r2SCAN run on Sr2SiSe3S [P21] finished: density = 4.13 g/cc, decomposition energy ΔE_d (compound minus competing phases) = 5 meV atom⁻¹, cohesion energy = 4.35 eV/atom
r2SCAN run on silver tetraiodomercurate (Ag2HgI4) [P2_1] finished: density = 5.72 g/cc, decomposition energy ΔE_d (compound minus competing phases) = 15 meV atom⁻¹, cohesion energy = 1.93 eV/atom [expt.: Ag2HgI4 (tetragonal, I-4): density 6.1 g/cm³]
r2SCAN+rVV10 run on SrCuScS3 [Cmcm] finished: density = 4.09 g/cc, decomposition energy ΔE_d (compound minus competing phases) = -52 meV atom⁻¹, cohesion energy = 5.14 eV/atom
r2SCAN run on Na2RuOsO6 [P2_1/c] finished: density = 6.72 g/cc, decomposition energy ΔE_d (compound minus competing phases) = 7 meV atom⁻¹, cohesion energy = 4.78 eV/atom